Calculated properties

ZrO2 [P42/nmc], +2% biaxial strain in the (100) plane, other dimensions held by G0W0+BSE => binding energy Eb of the lowest-energy direct exciton 0.375 eV, lowest bright exciton energy 5.295 eV, 589 nm refractive index with excitonic contributions included 2.341; vs experiment: ZrO2 (tetragonal, P42/nmc): refractive index 2.05 (film, visible region, approximate)
tetragonal Y5S4Br [I4/m, no. 87] by r²SCAN => formation energy per atom -2.00 eV/atom
La6Cu7ScO14 [R-3] by r²SCAN => calculated density 5.33 g/cm^3, formation energy ΔEcp relative to the most competing phases 50 meV atom⁻¹, E_coh per atom 5.87 eV/atom
orthorhombic Na2Mg3(SO4)3(OH)2·4H2O [Cmc21, no. 36] by r²SCAN => CBM effective mass 0.55 m_e
amorphous Hf2Si2O5N2, C on O's site, mean over sites by HSE (remark: this method missed its lab check in oxides; a learned potential made the glass) => vertical transition level (-2 → -1) relative to the valence band maximum 1.53 eV, vertical trap depth below the conduction band edge for q = -2 → -1 2.86 eV
Au5PS4Cl2 [Cm] by MACE-MPA-0 (machine-learned potential) (remark: without LO-TO splitting) => top zone-centre optical mode 502 cm-1
trigonal Ti8Al4CN3 [P-3m1, no. 164], (10-10) slab, outermost layer 2 Al (out of Ti4Al2), subsurface 4 Ti (out of Ti4Al2) and CN3 by r²SCAN => mean tensile surface stress (τ11 + τ22)/2 1.5 N/m
Zr2PtGe [P21/m], (100) surface, 10.2 Å film by r²SCAN => density of states N(E) averaged over approximately EF ± 0.2 eV 0.630 states/eV per atom
monoclinic LuY3O6 [C2, no. 5] by r²SCAN => elastic stiffness C11 248 GPa, elastic stiffness C12 115 GPa, elastic stiffness C13 95.2 GPa, elastic stiffness C22 228 GPa, elastic stiffness C23 115 GPa, elastic stiffness C33 248 GPa
tetragonal Y5Ir4Ag [P4/mmm, no. 123] by r²SCAN => N(EF) with SOC 0.34 per eV per atom
monoclinic (H3O)Ag(HSO4)2 [P21/c, no. 14] by HSE => theoretical band gap Eg 5.60 eV
c-BN(110) covered by TiO2(110) [P42/mnm] by r²SCAN+rVV10 with HSE06 band edges => valence band offset (TiO2 relative to BN) -0.96 eV, conduction band offset (TiO2 relative to BN) -3.38 eV
tetragonal MnRh4Al5 [P4/mmm, no. 123] by r²SCAN => EFG Vzz (Mn) 2.30 ×10²¹ V/m², EFG asymmetry (Mn) 0.00, Mn NQCC (absolute value) 18.4 MHz, frequency of the uppermost Mn NQR line 5.51 MHz
Ag2ScGaSe4 [I-4], (101) surface, ending in Ag over Se, from the bulk band edges by r²SCAN+rVV10 => VBM depth below vacuum 6.16 eV
orthorhombic BaSnS3 [Pnma, no. 62], antisite barium on the tin sublattice by r²SCAN+rVV10 with HSE06 band edges (remark: further charges may be stable) => ZPL energy for hole capture by the -2 charge state 1.00 eV, Franck–Condon shift for hole capture at charge -2 0.33 eV, mean phonon energy ħω for hole capture at q = -2 17 meV, lower bound on the Huang–Rhys factor S for hole capture in charge state -2 19.6, classical hole capture barrier (q = -2) 0.35 eV, emission peak energy for radiative hole capture in charge state -2 0.68 eV
Sr3GeO(010)/tetragonal HfO2(001) by r²SCAN+rVV10 => work per unit area to separate the interface into two free surfaces 1.34 J m-2, shortest film–substrate distance 1.99 Å, interfacial dipole energy -1.24 eV
monoclinic Ca2PaRh2 [C2/c, no. 15] by r²SCAN => ratio of absorption cross-section to particle volume for a small sphere suspended in water at wavelengths of 400 to 700 nm 16 μm²/μm³, ratio of absorption cross-section to particle volume for a small sphere suspended in water at wavelengths of 700 to 1350 nm 5.6 μm²/μm³
orthorhombic Na2Ba3Pd [Cmmm, no. 65] by r²SCAN with the coupling to phonons => electronic heat capacity coefficient calculated with r2SCAN, after any correction for spin-orbit interaction 11.45 mJ/(mol K²)
triclinic C2H5CdN3O5S [P-1, no. 2] by r²SCAN+rVV10 and r²SCAN => ν of the strongest IR band 2935 cm-1, intensity of the strongest IR band 2958 km/mol, infrared intensity sum 10615 km/mol, maximum polar-mode LO frequency ωLO 3505 cm-1
orthorhombic Rh8SbTe2 [Immm, no. 71] by r²SCAN => interband imaginary permittivity ε″ at 0.5 eV 55, interband imaginary permittivity ε″ at 0.75 eV 44, interband imaginary permittivity ε″ at 1 eV 49, interband imaginary permittivity ε″ at 1.25 eV 49, interband imaginary permittivity ε″ at 1.5 eV 45, interband imaginary permittivity ε″ at 2 eV 31
orthorhombic Ni4B3 by PBE+D3 => formation energy per atom -0.32 eV/atom; vs experiment: formation enthalpy -179.1 kJ/mol (orthorhombic, 298 K)
rhombohedral Ti2Ru3As2 [R3m, no. 160], temperature: 600 K by r²SCAN => lattice thermal conductivity along the a axis 5.9 W m⁻¹ K⁻¹, κL along b 5.9 W m⁻¹ K⁻¹, lattice part of the thermal conductivity along c 4.4 W m⁻¹ K⁻¹
tetragonal BaScS2F [P4/mmm, no. 123], positive charge carriers (holes) by r²SCAN + spin-orbit coupling => 600 K Seebeck coefficient when doped to 1e+18 carriers per cubic centimeter 562 uV/K, 600 K Seebeck coefficient when doped to 1e+19 carriers per cubic centimeter 366 uV/K, 600 K Seebeck coefficient when doped to 1e+20 carriers per cubic centimeter 186 uV/K, 600 K Seebeck coefficient when doped to 1e+21 carriers per cubic centimeter 89 uV/K
YPd2Ga [Pnma], (101) surface by r²SCAN (remark: on (101), with the saddle 0.86 eV below the gas) => r2SCAN H2S(g) dissociative chemisorption barrier 0.00 eV